DFT results

1. monoclinic wolframite scandium niobate, yttrium at the niobium position (Y_Nb), 1 in 4: revTPSS total spin moment per cell 2 Bohr magnetons, highest spin moment of any atom 0.272 Bohr magnetons
2. tetragonal CrF6Li2 [P42/mnm], zinc at the lithium position (Zn_Li), 1 in 8: GGA-PBEsol total spin moment per cell 9 Bohr magnetons, highest spin moment of any atom 1.956 Bohr magnetons
3. orthorhombic As4K7Nb [Pmn21], calcium at the potassium position (Ca_K) (3-fold site), 1 in 14: GGA-PBEsol total spin moment per cell 1 Bohr magnetons, highest spin moment of any atom 0.181 Bohr magnetons
4. tetragonal nickel chromite, lithium at the nickel position (Li_Ni), 1 in 4: HSE06 (remark: doubtful: the cells may be in different spin or electronic states, so their differences needn't come from the stated change) total spin moment per cell 25 Bohr magnetons, highest spin moment of any atom 2.851 Bohr magnetons
5. Al5PSb4 [I-4], neutral Al vacancy (next to 4 Sb), 40-atom cell: HLE17 (remark: doubtful: the moment doesn't fit the electron count, so bands are partly filled on this k-mesh) total spin moment per cell 0.783 Bohr magnetons, highest spin moment of any atom 0.069 Bohr magnetons
6. cubic At6Cs2Po [Fm-3m], aluminum at the polonium position (Al_Po), 1 in 4: LDA (remark: doubtful) total spin moment per cell 0.438 Bohr magnetons, highest spin moment of any atom 0.051 Bohr magnetons
7. orthorhombic AuK2Sb [Cmcm], neutral antimony vacancy (V_Sb), 32-atom cell: GGA-PBEsol (remark: doubtful: the moment doesn't fit the electron count, so bands are partly filled on this k-mesh) total spin moment per cell 0.750 Bohr magnetons, highest spin moment of any atom 0.030 Bohr magnetons
8. monoclinic Br4CaLi2 [C2/m], tellurium at the bromine position (Te_Br) (3-fold site), 1 in 20: LDA total spin moment per cell 1 Bohr magnetons, highest spin moment of any atom 0.807 Bohr magnetons
9. rhombohedral Al3AsIn5P7 [R3m], neutral indium vacancy (V_In) (site 2 of 5), 64-atom cell: vdW-DF (remark: doubtful) total spin moment per cell 1.089 Bohr magnetons
10. rhombohedral AgCa2IO6 [R3], platinum at the silver position (Pt_Ag), 1 in 4: GGA-PBEsol total spin moment per cell 1 Bohr magnetons, highest spin moment of any atom 0.577 Bohr magnetons
11. ZrGeO4 [I41/a], Rh substituting for Zr, 1 in 8: LDA total spin moment per cell 0.998 Bohr magnetons, highest spin moment of any atom 0.566 Bohr magnetons
12. trigonal zinc sulfide [P3m1], tin at the sulfur position (Sn_S) (site 8 of 8), 1 in 24: GGA-PBEsol (remark: doubtful) total spin moment per cell 0.119 Bohr magnetons, highest spin moment of any atom 0.021 Bohr magnetons